Computed values

DFT (r2SCAN) gives K2HfAs6O12 (space group R-3) a net magnetic moment of 0.00 μB per atom.
DFT (r2SCAN) predicts that Cs2NaPbBr2Cl4 (space group I4/mmm) has a net magnetic moment of 0.00 μB per atom.
DFT (r2SCAN) gives SbTe (space group Fm-3m) a net magnetic moment of 0.00 μB per atom.
DFT (PBE) gives Ta3Ru2Si3 (space group Cmcm) a net magnetic moment of 0.00 μB per atom.
r2SCAN+rVV10 gives AgI8Br (space group P1) a net magnetic moment of 0.00 μB per atom.
r2SCAN+rVV10 gives ThSe2 (space group P-62m) a net magnetic moment of 0.00 μB per atom.
DFT (r2SCAN) gives Ru2Pd2Be3 (space group I4/mmm) a net magnetic moment of 0.00 μB per atom.
r2SCAN+rVV10 gives GaO (space group Pnnm) a net magnetic moment of 0.00 μB per atom.
r2SCAN+U gives Lu3NiCo2O9 (space group P212121) (remark: the magnetic order is undecided) a net magnetic moment of 0.00 μB per atom.
DFT (PBE) gives LaIrGe (space group I41md) a net magnetic moment of 0.00 μB per atom.
DFT (r2SCAN) gives TmPtSn (space group P-62m) (remark: 4f moments left out) a net magnetic moment of 0.00 μB per atom.
DFT (r2SCAN) predicts that Ba4CaSn3 (space group I4/mcm) has a net magnetic moment of 0.00 μB per atom.
r2SCAN+U+rVV10 gives InCrF5 (space group C2/c) (remark: the magnetic order is undecided) a net magnetic moment of 0.57 μB per atom.
r2SCAN+U predicts that Na2LiFeF6 (space group P21/c) has a net magnetic moment of 0.00 μB per atom.
DFT (r2SCAN) gives BaTb2MgO5 (space group Immm) (remark: 4f moments left out) a net magnetic moment of 0.00 μB per atom.
DFT (PBE) predicts that CsFe2O3Cl (space group R3m) has a net magnetic moment of 1.43 μB per atom.
hybrid DFT (HSE06) predicts that TlLu2GaS4 (space group R-3m) has a net magnetic moment of 0.00 μB per atom.
r2SCAN+rVV10 predicts that PbCdBr3 (space group P-3m1) has a net magnetic moment of 0.00 μB per atom.
r2SCAN+U+rVV10 gives RbMnWBr6 (space group P-6m2) a net magnetic moment of 0.00 μB per atom.
rev-vdW-DF2 predicts that HfBr2 (space group P-3m1) has a net magnetic moment of 0.00 μB per atom.
DFT (r2SCAN) gives MgBeS4 (space group P21) a net magnetic moment of 0.00 μB per atom.
DFT (r2SCAN) gives K2TeS2 (space group Imm2) a net magnetic moment of 0.00 μB per atom.
AM05 gives MnZn4Se5(11-20) (space group R3m) (6.1 Å thick) a net magnetic moment of 0.50 μB per atom.
DFT (r2SCAN) gives KReO4 (space group I41/amd) a net magnetic moment of 0.00 μB per atom.
DFT (r2SCAN) predicts that Sr3Ni (space group Pnma) has a net magnetic moment of 0.00 μB per atom.
hybrid DFT (HSE06) predicts that CsHg2F6 (space group P4/mmm) has a net magnetic moment of 0.00 μB per atom.
optB86b-vdW gives Y2GaI2 (space group R-3m) a net magnetic moment of 0.00 μB per atom.
rev-vdW-DF2 predicts that YTeI (space group Pmmn) has a net magnetic moment of 0.00 μB per atom.
DFT (r2SCAN) predicts that Ti2Fe3Sb2 (space group R3m) has a net magnetic moment of 0.00 μB per atom.
r2SCAN+U gives Bi2NiFeO6 (space group P4mm) a net magnetic moment of 0.00 μB per atom.
DFT (r2SCAN) predicts that ZrAsS (space group Immm) has a net magnetic moment of 0.00 μB per atom.
r2SCAN+rVV10 predicts that LiSrPo3 (space group P4/nmm) has a net magnetic moment of 0.00 μB per atom.